Calculated properties

Formula	Space group	Functional	Result
hexagonal B6 Sc1 Ti2	P6/mmm, #191	LAK	volume of the unit cell (9 atoms) 82.29 Å³
K2SnAs2S6	P-3	rev-vdW-DF2	unit cell volume (Z = 1) 281.2 Å³
rhombohedral perovskite BiAlO3	-	SG4	cell volume (hexagonal axes) 328.3 Å³; number of formula units Z 6; volume per atom 10.94 Å³
monoclinic C1 Hf2 N1	C2/m, #12	PET-OMAD-S (machine-learned potential)	conventional cell volume (16 atoms) 189.0 Å³; volume per atom 11.81 Å³
HgZnSeTe	R3m	PET-MAD-S 1.6+D3(BJ) (machine-learned potential)	volume of the conventional unit cell (hexagonal axes) 340.2 Å³; number of atoms in the cell 12
monoclinic Fe3 Pt6 Sc1 Zr2	C2/m, #12	GGA-PBEsol	cell volume V (24 atoms) 360.5 Å³
tetragonal Pt1 Ru8	I4/mmm, #139	PET-OMat-S (machine-learned potential)	volume of the unit cell 251.9 Å³; number of atoms in the cell 18
zircon-type LuPO4	-	GGA-PBE	unit cell volume (Z = 4) 284.6 Å³
rhombohedral C5 Mo2 Si3	R3m, #160	HSE	volume of the conventional unit cell (hexagonal axes, 30 atoms) 334.4 Å³
trigonal Nb2 S1 Si1 Te1	P3m1, #156	r²SCAN+D3(BJ)	conventional cell volume 103.7 Å³; number of atoms in the cell 5
hexagonal Mo1 Se4 Zr1	P-6m2, #187	r²SCAN+rVV10	cell volume V 138.3 Å³; number of atoms in the cell 6; volume per atom 23.04 Å³
HfTaMn2	P4/mmm	GGA-PBEsol	volume of the conventional unit cell 57.88 Å³; number of atoms in the cell 4; volume per atom 14.47 Å³
hexagonal Bi1 N1 Sr3	P6_3/mmc, #194	PET-OMAD-S (machine-learned potential)	unit cell volume (Z = 2) 288.8 Å³
tetragonal Mo2 Ru4 Si5 Ti1	I4/mmm, #139	r²SCAN	volume of the conventional unit cell 315.0 Å³; number of atoms in the cell 24
WOCl3	P42nm	GGA-PBE	unit cell volume (Z = 4) 557.2 Å³
trigonal Mg3Sb2	-	PET-MAD-S 1.6 (machine-learned potential)	volume of the unit cell 130.5 Å³; number of atoms in the cell 5; volume per atom 26.11 Å³
tetragonal Ag1 Ni1 Ti4	P4/mmm, #123	EAM (force field)	unit cell volume (6 atoms) 99.93 Å³
monoclinic Ba1 Mo2 Se3 W1	P2_1/m, #11	PET-MAD-S 1.6 (machine-learned potential)	volume of the conventional unit cell (Z = 2) 320.1 Å³; volume per atom 22.87 Å³
monoclinic In3 S3 Sb1	Cm, #8	HSE	cell volume V (14 atoms) 440.3 Å³
rhombohedral Al3 As1 In2 Sb4	R3m, #160	PBEsol+D3(BJ)	unit cell volume (hexagonal axes) 874.1 Å³; number of formula units Z 3
orthorhombic ordered Zr1.5Ti0.5Ge	Fmm2, #42	GGA-PBEsol	volume of the conventional unit cell 446.1 Å³; number of atoms in the cell 24
Sn3Ge3N8	R3	PET-MAD-S 1.6 (machine-learned potential)	unit cell volume (hexagonal axes) 553.8 Å³; number of atoms in the cell 42
AuSe	Fm-3m	PBE+D3(BJ)	unit-cell volume (Z = 4) 160.6 Å³; volume per atom 20.07 Å³
trigonal Mo9 Tc1 Ti2	P-3m1, #164	r²SCAN	volume of the conventional unit cell 186.0 Å³; number of atoms in the cell 12; volume per atom 15.50 Å³